MoSi2-type AlAu2
functional: DFT-LDA
density of states within about 0.2 eV of the Fermi level: 0.233 states/eV per atom
mean Fermi velocity: 11.60 10⁵ m/s

tetragonal Hf4PtAg (space group P4/mmm)
functional: HISS
density of states within about 0.2 eV of the Fermi level: 0.421 states/eV per atom
shear modulus (Hill average): 66.10 GPa
Young's modulus (Hill average): 170.8 GPa
elastic constant C11: 238.6 GPa
elastic constant C12: 80.53 GPa
elastic constant C13: 108.8 GPa

CoNi2Ga (space group P4/mmm)
functional: r²SCAN
density of states within about 0.2 eV of the Fermi level: 0.586 states/eV per atom
mean Fermi velocity: 2.855 10⁵ m/s
spin polarisation near the Fermi level: -62.61 %
largest spin moment on one atom: 1.790 μB

Sr2PdI (space group P21/m)
functional: MS1
density of states within about 0.2 eV of the Fermi level: 0.387 states/eV per atom